Simulation summary

Task: estimate the revPBE result for antifluorite potassium selenide.
Answer: calculated E_gap 2.5 eV

Q: What does r2SCAN give for tetragonal MgZr2In4Sn (space group I4/mmm, No. 139)?
A: The calculated E_gap is 0.0 eV.

Q: What does DD-r2SCANH with spin-orbit coupling give for cubic Ba2BiScO6 (space group Fm-3m, No. 225)?
A: The calculated E_gap is 4.4 eV.

Task: estimate the r2SCAN result for BaLaMnFeO6 (space group P4/nmm).
Answer: calculated E_gap 0.9 eV

Q: What does PBEsol0 give for Rb4ICl3 (space group Pm-3m)?
A: The calculated E_gap is 6.2 eV.

Task: estimate the PBE0 result for monoclinic CaAuCl3 (space group P2/m, No. 10).
Answer: calculated E_gap 5.6 eV

Task: estimate the HSE06 result for wurtzite manganese(II) oxide.
Answer: calculated E_gap 2.0 eV
Experimentally, MnO (Fm-3m) has a band gap of 3.7 eV.

Q: What does HSE06 give for trigonal In2GaN3 (space group P-3m1, No. 164)?
A: The calculated E_gap is 1.5 eV.